Calculated properties

Calculations on Hg3SSe2 (Cc) with r²SCAN yield a cell volume (Z = 4) of 679.9 Å³.